Calculated properties

LaIrGa5 in P4/mmm | r²SCAN | formation energy relative to the convex hull: 64 meV atom⁻¹ | atomisation energy per atom: 4.19 eV atom⁻¹ | DOS at the Fermi level: 0.30 per eV per atom | Sommerfeld constant without mass enhancement: 4.90 mJ/(mol K²) | crystal density: 8.27 g/cc | energy of formation including the spin-orbit interaction: -0.580 eV atom⁻¹
V₄Cr₃Ir in P4/mmm | r²SCAN | formation energy relative to the convex hull: 42 meV atom⁻¹ | atomisation energy per atom: 4.78 eV atom⁻¹ | DOS at the Fermi level: 0.33 per eV per atom | Sommerfeld constant without mass enhancement: 6.16 mJ/(mol K²) | crystal density: 8.85 g/cc | energy of formation including the spin-orbit interaction: -0.249 eV atom⁻¹
Sr₃La₂PuTe₆ in C2/m | r2SCAN+rVV10 | formation energy relative to the convex hull: 38 meV atom⁻¹ | atomisation energy per atom: 4.59 eV atom⁻¹ | DOS at the Fermi level: 0.47 per eV per atom | Sommerfeld constant without mass enhancement: 13.4 mJ/(mol K²) | crystal density: 6.16 g/cc | energy of formation including the spin-orbit interaction: -1.812 eV atom⁻¹
CsV5Se8 in C2/m | r²SCAN | formation energy relative to the convex hull: 4 meV atom⁻¹ | atomisation energy per atom: 4.24 eV atom⁻¹ | DOS at the Fermi level: 0.22 per eV per atom | Sommerfeld constant without mass enhancement: 7.1 mJ/(mol K²) | crystal density: 5.45 g/cc
amorphous silicon-carbon-hydrogen (52 at.% Si, 23 at.% C and 25 at.% H, 2.187 g/cc) | r2SCAN+rVV10 (remark: a learned potential made the glass) | vibrational entropy at 300 K: 1.47 k_B per atom | zero-point energy: 120 meV atom⁻¹
TiNb₃Ga₂N₂ in P3m1 | r²SCAN | formation energy relative to the convex hull: 100 meV atom⁻¹ | atomisation energy per atom: 5.84 eV atom⁻¹ | DOS at the Fermi level: 0.34 per eV per atom | Sommerfeld constant without mass enhancement: 6.48 mJ/(mol K²) | crystal density: 7.53 g/cc
Ba₆PdPt₂ in P-31m | r2SCAN+rVV10 | formation energy relative to the convex hull: 4 meV atom⁻¹ | atomisation energy per atom: 3.92 eV atom⁻¹ | DOS at the Fermi level: 0.46 per eV per atom | Sommerfeld constant without mass enhancement: 9.81 mJ/(mol K²) | crystal density: 5.45 g/cc | energy of formation including the spin-orbit interaction: -0.549 eV atom⁻¹
Cs₃AuTe₂ in R-3c | r2SCAN+rVV10 | constant-volume heat capacity at 50 K: 112.2 J/(mol K) | constant-volume heat capacity at 100 K: 136.8 J/(mol K) | constant-volume heat capacity at 200 K: 145.8 J/(mol K) | constant-volume heat capacity at 298 K: 148.2 J/(mol K) | constant-volume heat capacity at 600 K: 149.4 J/(mol K) | constant-volume heat capacity at 1000 K: 149.4 J/(mol K)
Y₂Mo₃O₁₂ in R-3c | a learned potential, harmonic, on a structure that the potential relaxed and DFT didn't | upper edge divided by lower edge of the lowest-frequency gap in the phonon spectrum computed with a machine-learning force field (1 without a gap): 2.16 | zero-point vibrational energy (ZPVE) from a machine-learning interatomic potential: 68.7 meV atom⁻¹ | vibrational entropy at 298 K by a learned potential: 423 J/(mol K)
RhP3 in Im-3 | r²SCAN | formation energy relative to the convex hull: 0.0 meV atom⁻¹ | atomisation energy per atom: 4.57 eV atom⁻¹ | DOS at the Fermi level: 0.05 per eV per atom | Sommerfeld constant without mass enhancement: 0.48 mJ/(mol K²) | crystal density: 5.03 g/cc [expt.: density 5.05 g/cm³ (skutterudite, 298 K, X-ray density)]
Sc₆Rh₂Au in Immm | r²SCAN | formation energy relative to the convex hull: 51 meV atom⁻¹ | atomisation energy per atom: 4.95 eV atom⁻¹ | DOS at the Fermi level: 0.83 per eV per atom | Sommerfeld constant without mass enhancement: 17.55 mJ/(mol K²) | crystal density: 6.10 g/cc | energy of formation including the spin-orbit interaction: -0.688 eV atom⁻¹
Nb₃Rh in Pm-3n | PET-OMAD-S (machine-learned potential) | average linear thermal expansion coefficient at 300 K: 7.416 10⁻⁶/K | average Grüneisen parameter at 300 K: 1.703 | heat capacity at constant pressure (300 K): 97.04 J/(mol K) | entropy at 298.15 K: 145.52 J/(mol K)
amorphous Se₀.₅₈Si₀.₃₄Ge₀.₀₈ | r2SCAN+rVV10 (remark: a learned potential made the glass) | vibrational entropy at 300 K: 4.10 k_B per atom | zero-point energy: 39.3 meV atom⁻¹
ZrNiCuSi₂ in I-4m2 | PBEsol+DMFT | γ: 3.285 mJ/(mol K²)
MoCrMn₄ in F-43m | r²SCAN | formation energy relative to the convex hull: 227 meV atom⁻¹ | atomisation energy per atom: 3.44 eV atom⁻¹ | DOS at the Fermi level: 0.70 per eV per atom | Sommerfeld constant without mass enhancement: 9.90 mJ/(mol K²) | crystal density: 7.38 g/cc
Ru₂GeO in R3m | PBEsol+DMFT | γ: 9.304 mJ/(mol K²)